Formula & Symmetry & Functional & Result \\
\hline
Cu2HgBr2 & I4/mmm & HSE06+D3 & net moment 0.00 μB per formula unit \\
CaGa6Te10 & C2 & r²SCAN+rVV10 & magnetic moment per formula unit 0.00 μB \\